Task: estimate the DFT-r2SCAN result for trigonal MgLaAgP2 [P3m1].
Answer: unit-cell volume 110.2 Å³, number of formula units Z 1 and volume per atom 22.05 Å³

Task: estimate the DFT-r2SCAN result for LaCd3 [P63/mmc].
Answer: cell volume 207.8 Å³, number of atoms in the cell 8 and volume per atom 25.97 Å³

Task: estimate the r2SCAN+D3(BJ) result for triclinic C8H10BrNO [P-1].
Answer: unit cell volume 400.0 Å³, number of atoms in the cell 42 and volume per atom 9.524 Å³

Q: What does DFT-r2SCAN give for trigonal Mn6N [P-31m]?
A: The unit cell volume (Z = 1) is 68.62 Å³ and the volume per atom is 9.803 Å³.

Q: What does DFT-PBEsol give for cubic MgMnCoPt [F-43m]?
A: The unit cell volume is 213.1 Å³ and the number of formula units Z is 4.

Task: estimate the DFT (LDA) result for cubic ScNbW4 [F-43m].
Answer: cell volume 410.8 Å³ and number of atoms in the cell 24

Q: What does vdW-DF-cx give for monoclinic LaCuO2 [C2/m]?
A: The unit cell volume is 144.8 Å³ and the number of atoms in the cell is 8.

Task: estimate the DFT-r2SCAN result for orthorhombic SrC8 [Fddd].
Answer: unit-cell volume 821.5 Å³, number of formula units Z 8 and volume per atom 11.41 Å³

Q: What does PET-OMat-S (machine-learned potential) give for trigonal HfZr4VN6 [P3m1] (remark: not the ground state)?
A: The volume of the unit cell is 138.4 Å³ and the number of atoms in the cell is 12.

Q: What does r2SCAN+rVV10 give for TlBi(IO3)4 [P21212]?
A: The conventional cell volume is 559.4 Å³ and the number of formula units Z is 2.

Task: estimate the DFT-PBEsol result for monoclinic Cu4Al2InBS8 [C2].
Answer: unit cell volume (32 atoms) 561.5 Å³

Q: What does Stillinger-Weber (force field) give for monoclinic Zn2SeTe [P2] (remark: doubtful: it relaxed to a cell whose proportions differ from the given one's by over 8%)?
A: The unit cell volume is 291.2 Å³ and the number of formula units Z is 3.

Q: What does PET-OMat-S (machine-learned potential) give for trigonal KPtS6I [P312]?
A: The cell volume is 256.1 Å³ and the number of atoms in the cell is 9.

Q: What does PET-OMAD-S+D3(BJ) (machine-learned potential) give for monoclinic Ti2Ru3BiSb [Cm]?
A: The volume of the conventional unit cell (Z = 2) is 230.1 Å³.

Task: estimate the DFT-r2SCAN result for monoclinic CrSi3 [P2/c].
Answer: unit cell volume (Z = 20) 1128 Å³

Task: estimate the DFT-r2SCAN result for tetragonal Hf2MoB2 [P4/mbm].
Answer: unit cell volume (Z = 2) 133.2 Å³

Q: What does SCAN give for cubic C [Fd-3m]?
A: The unit cell volume is 44.81 Å³, the number of atoms in the cell is 8 and the volume per atom is 5.601 Å³.

Task: estimate the DFT-r2SCAN result for tetragonal SrTl2Bi [P4mm].
Answer: volume of the conventional unit cell 131.5 Å³, number of formula units Z 1 and volume per atom 32.87 Å³

Task: estimate the DFT-PBEsol result for orthorhombic Ca3Pd2Au [Cmmm].
Answer: unit cell volume (12 atoms) 258.4 Å³ and volume per atom 21.54 Å³

Q: What does PET-OMat-S (machine-learned potential) give for monoclinic Pb4GeSn3 [Cm]?
A: The volume of the conventional unit cell is 612.5 Å³ and the number of formula units Z is 2.

Q: What does SevenNet-l3i5 (machine-learned potential) give for trigonal Sn3Zn3Se5Te [P3m1]?
A: The conventional cell volume is 372.1 Å³ and the number of atoms in the cell is 12.

Task: estimate the SevenNet-0 (machine-learned potential) result for tetragonal Hf3Ru2Ni [P4/mmm].
Answer: unit cell volume 100.8 Å³, number of atoms in the cell 6 and volume per atom 16.80 Å³

Task: estimate the DFT-PBEsol result for LiSrO [P4/nmm].
Answer: cell volume V (Z = 4) 213.2 Å³ and volume per atom 17.77 Å³

Task: estimate the DFT-r2SCAN result for orthorhombic MgAu2Sn [Cmcm].
Answer: volume of the unit cell 315.8 Å³, number of formula units Z 4 and volume per atom 19.74 Å³